First-principles data

Ru-Pt-Zn compound RuPt2Zn (space group I-4m2)
functional: PBEsol+DMFT
maximum PM-phase persistent d-shell moment: 0.289 Bohr magnetons
largest unscreened (instantaneous) d-shell local moment: 1.562 Bohr magnetons
effective mass enhancement: 1.188

Ru-Pt compound RuPt (space group P4/mmm)
functional: PBEsol+DMFT
maximum PM-phase persistent d-shell moment: 0.261 Bohr magnetons
largest unscreened (instantaneous) d-shell local moment: 1.618 Bohr magnetons
effective mass enhancement: 1.201

Sc-Hf-Co-Zn compound ScHfCoZn (space group P4mm), (110) surface, 9.0 Å film
functional: PBEsol+DMFT
maximum PM-phase persistent d-shell moment: 0.323 Bohr magnetons
largest unscreened (instantaneous) d-shell local moment: 1.492 Bohr magnetons
effective mass enhancement: 1.166

BaRh2Ge2 (space group I4/mmm)
functional: PBEsol+DMFT
maximum PM-phase persistent d-shell moment: 0.037 Bohr magnetons
largest unscreened (instantaneous) d-shell local moment: 1.167 Bohr magnetons
effective mass enhancement: 1.045

Mn-Sn compound Mn3Sn (space group P63/mmc), at 6 GPa
functional: PBEsol+DMFT
maximum PM-phase persistent d-shell moment: 1.876 Bohr magnetons
largest unscreened (instantaneous) d-shell local moment: 2.594 Bohr magnetons

Nb3Co8Ni (space group P3m1), at 12 GPa
functional: PBEsol+DMFT
maximum PM-phase persistent d-shell moment: 0.284 Bohr magnetons
largest unscreened (instantaneous) d-shell local moment: 1.740 Bohr magnetons
effective mass enhancement: 1.446

W2MoCrN4 (tungsten molybdenum chromium nitride) (space group P-62m)
functional: PBEsol+DMFT
maximum PM-phase persistent d-shell moment: 0.908 Bohr magnetons
largest unscreened (instantaneous) d-shell local moment: 2.130 Bohr magnetons
effective mass enhancement: 1.456

Mn-Pd-Ni compound MnPdNi (space group C2/m), at 7.5 GPa
functional: PBEsol+DMFT
maximum PM-phase persistent d-shell moment: 3.741 Bohr magnetons
largest unscreened (instantaneous) d-shell local moment: 3.862 Bohr magnetons

Ir-Co compound IrCo2 (space group C2/m)
functional: PBEsol+DMFT
maximum PM-phase persistent d-shell moment: 0.666 Bohr magnetons
largest unscreened (instantaneous) d-shell local moment: 1.607 Bohr magnetons
effective mass enhancement: 1.885

Ba2MoCrO6 (space group Fm-3m), Sc substituting for Mo, 1 in 4
functional: PBEsol+DMFT
maximum PM-phase persistent d-shell moment: 2.834 Bohr magnetons
largest unscreened (instantaneous) d-shell local moment: 3.012 Bohr magnetons

BaNiO3 (barium nickel oxide) (space group P63mc), Pt_Ni center, 1 in 6
functional: PBEsol+DMFT
maximum PM-phase persistent d-shell moment: 0.053 Bohr magnetons
largest unscreened (instantaneous) d-shell local moment: 1.184 Bohr magnetons

Fe-Co compound Fe7Co (space group Pmmm)
functional: PBEsol+DMFT
maximum PM-phase persistent d-shell moment: 1.937 Bohr magnetons
largest unscreened (instantaneous) d-shell local moment: 2.414 Bohr magnetons

Pb2FeTaO6 (lead iron tantalum oxide) (space group P4/mmm)
functional: PBEsol+DMFT
remark: not the ground state
maximum PM-phase persistent d-shell moment: 4.656 Bohr magnetons
largest unscreened (instantaneous) d-shell local moment: 4.687 Bohr magnetons

Mg-Nb-Ga compound MgNbGa2 (space group P4/mmm)
functional: PBEsol+DMFT
maximum PM-phase persistent d-shell moment: 0.161 Bohr magnetons
largest unscreened (instantaneous) d-shell local moment: 1.725 Bohr magnetons
effective mass enhancement: 1.099

Nb-Ta-V compound NbTaV (space group Imma)
functional: PBEsol+DMFT
maximum PM-phase persistent d-shell moment: 0.279 Bohr magnetons
largest unscreened (instantaneous) d-shell local moment: 1.884 Bohr magnetons
effective mass enhancement: 1.170

MgMnHfSe4 (magnesium manganese hafnium selenide) (space group Imma), In_Mn center, 1 in 4
functional: PBEsol+DMFT
maximum PM-phase persistent d-shell moment: 4.792 Bohr magnetons
largest unscreened (instantaneous) d-shell local moment: 4.814 Bohr magnetons